First-principles data

Hf4SiC2S [#187] by r²SCAN → occupation n_5d per Hf atom 3.0, hafnium 5d band centre (filled states only, Fermi level at zero) -3.71 eV, occupation n_3p per Si atom 2.8, silicon 3p band centre (filled states only, Fermi level at zero) -2.94 eV, occupation n_2p per C atom 3.3, carbon 2p band centre (filled states only, Fermi level at zero) -3.82 eV
C30H30O4 [#2] by r2SCAN+rVV10 → occupation n_2p per C atom 2.8, occupied C 2p band centre relative to the VBM -4.80 eV, occupation n_1s per H atom 0.7, occupied H 1s band centre relative to the VBM -5.52 eV, occupation n_2p per O atom 4.6, occupied O 2p band centre relative to the VBM -4.48 eV
C20H24Mo2N2O8 [#2] by r2SCAN+rVV10 → occupation n_2p per C atom 2.6, occupied C 2p band centre relative to the VBM -6.65 eV, occupation n_2p per O atom 4.7, occupied O 2p band centre relative to the VBM -5.66 eV
InCu8Mg3 [#156] by r²SCAN → occupation n_3d per Cu atom 9.8, copper 3d band centre (filled states only, Fermi level at zero) -3.11 eV, occupation n_5s per In atom 1.4, indium 5s band centre (filled states only, Fermi level at zero) -6.05 eV, occupation n_5p per In atom 3.2, indium 5p band centre (filled states only, Fermi level at zero) -3.33 eV
Ti5Li3Na5O14 [#1] by r²SCAN → occupation n_3d per Ti atom 2.0, occupied Ti 3d band centre relative to the VBM -2.75 eV, occupation n_2p per O atom 5.0, occupied O 2p band centre relative to the VBM -1.82 eV
Tl2ThI4Br2 [C2/m] by r2SCAN+rVV10 → occupation n_6s per Tl atom 2.0, occupied Tl 6s band centre relative to the VBM -3.89 eV, occupation n_6p per Tl atom 0.8, occupation n_6d per Th atom 2.2, occupation n_5f per Th atom 0.6, occupied Th 5f band centre relative to the VBM -0.92 eV
CrAg6SiO8 [#141] by r²SCAN → occupation n_2p per O atom 4.9, oxygen 2p band centre (filled states only, Fermi level at zero) -4.25 eV
RbAsH2 [#59] by r²SCAN → occupation n_1s per H atom 1.0, occupied H 1s band centre relative to the VBM -6.20 eV